Calculated properties

## Tl2USb2S6 in P-1, no. 2
r2SCAN+rVV10 results
nearest-neighbour bond length d(Sb–S): 2.51 Å
nearest-neighbour bond length d(U–S): 2.70 Å
nearest-neighbour bond length d(Tl–S): 3.12 Å

## La6CO5 in C2/m, no. 12
r2SCAN meta-GGA results
nearest-neighbour bond length d(La–O): 2.55 Å
nearest-neighbour bond length d(La–C): 2.60 Å

## C9H16BNS in Cc, no. 9
r2SCAN+rVV10 results
nearest-neighbour bond length d(C–H): 1.08 Å
nearest-neighbour bond length d(H–B): 1.21 Å
dNN(C–C): 1.39 Å
nearest-neighbour bond length d(C–N): 1.48 Å
nearest-neighbour bond length d(C–S): 1.76 Å

## ZrRuAs in Pnma, no. 62
r2SCAN meta-GGA results
nearest-neighbour bond length d(Ru–As): 2.48 Å
nearest-neighbour bond length d(Zr–As): 2.82 Å

## BaSr2PbF8 in I4/mmm, no. 139
r2SCAN meta-GGA results
nearest-neighbour bond length d(Sr–F): 2.53 Å
nearest-neighbour bond length d(Pb–F): 2.57 Å
nearest-neighbour bond length d(Ba–F): 2.64 Å

## InGaN2 in I-42d, no. 122
r2SCAN meta-GGA results
nearest-neighbour bond length d(Ga–N): 1.96 Å
nearest-neighbour bond length d(In–N): 2.16 Å

## HfTiN2 in R-3m, no. 166
r2SCAN meta-GGA results
nearest-neighbour bond length d(Ti–N): 2.18 Å
nearest-neighbour bond length d(Hf–N): 2.22 Å

## KCdScBr6 in P-31c
r2SCAN+rVV10 results
nearest-neighbour bond length d(Sc–Br): 2.66 Å
nearest-neighbour bond length d(Cd–Br): 2.77 Å
nearest-neighbour bond length d(K–Br): 3.22 Å

## MgMn2(PO4)2F2 in P-1, no. 2
r2SCAN+U results
nearest-neighbour bond length d(P–O): 1.51 Å
nearest-neighbour bond length d(Mn–O): 1.91 Å
nearest-neighbour bond length d(Mg–F): 1.94 Å

## MoMn5 in F-43m
r2SCAN meta-GGA results
dNN(Mn–Mn): 2.36 Å
nearest-neighbour bond length d(Mo–Mn): 2.81 Å

## C12H10ClN3O4 in P-1, no. 2
r2SCAN+rVV10 results
nearest-neighbour bond length d(H–O): 0.97 Å
nearest-neighbour bond length d(H–N): 1.03 Å
nearest-neighbour bond length d(C–H): 1.08 Å
nearest-neighbour bond length d(O–N): 1.22 Å
nearest-neighbour bond length d(C–O): 1.23 Å
nearest-neighbour bond length d(C–N): 1.32 Å

## Hf4Rh12P in Im-3m
r2SCAN meta-GGA results
nearest-neighbour bond length d(Rh–P): 2.17 Å
dNN(Rh–Rh): 2.71 Å
nearest-neighbour bond length d(Hf–Rh): 2.83 Å

## GeAsS in Pnna, no. 52
r2SCAN+rVV10 results
nearest-neighbour bond length d(Ge–S): 2.22 Å
nearest-neighbour bond length d(Ge–As): 2.44 Å

## SrLaRh in R-3m, no. 166
r2SCAN+rVV10 results
nearest-neighbour bond length d(La–Rh): 2.75 Å
nearest-neighbour bond length d(Sr–Rh): 3.06 Å

## C14H11N3S in C2, no. 5
r2SCAN+rVV10 results
nearest-neighbour bond length d(H–N): 1.02 Å
nearest-neighbour bond length d(C–H): 1.08 Å
nearest-neighbour bond length d(C–N): 1.31 Å
dNN(C–C): 1.38 Å
dNN(N–N): 1.38 Å
nearest-neighbour bond length d(C–S): 1.66 Å

## C26H30O19 in C2, no. 5
r2SCAN+rVV10 results
nearest-neighbour bond length d(H–O): 0.97 Å
nearest-neighbour bond length d(C–H): 1.08 Å
nearest-neighbour bond length d(C–O): 1.23 Å
dNN(C–C): 1.39 Å